crystal; space group; theory; result
SiO(SO3); Pnma; HSE06; calculated least direct gap 6.71 eV
CsPb3Cl7; C2/m; r²SCAN+rVV10; "calculated least direct gap 3.63 eV; calculated band gap with spin-orbit coupling 2.96 eV"
VSbO2Br; P21/m; r²SCAN+U; "calculated least direct gap 2.31 eV; calculated band gap with spin-orbit coupling 2.28 eV"
GaLi3K2O4; P21/c; HSE06; "calculated least direct gap 5.35 eV; calculated band gap with spin-orbit coupling 5.35 eV"
YF3; Cmcm; HSE06; "calculated least direct gap 9.97 eV; calculated band gap with spin-orbit coupling 9.86 eV"
GaRbTe2; I-42d; HSE06+D3; "calculated least direct gap 2.13 eV; calculated band gap with spin-orbit coupling 1.96 eV; density 4.91 g/cm³; energy above competing phases 64 meV/atom"
CaRb2Cl4; I4/mmm; HSE06; calculated least direct gap 6.31 eV